With r²SCAN, we obtain for InSb2Te4 (R-3m) a r2SCAN logarithmically averaged phonon energy ħω_log of 5.9 meV, a λ_L (clean limit, r2SCAN) of 118 nm, a ξ_0 (clean limit, r2SCAN) of 37 nm, a Fermi-surface variation of the superconducting energy gap Δ calculated with r2SCAN of 18 % and a r2SCAN product λ⟨ω²⟩ of EPC constant and mean square phonon frequency of 67 meV².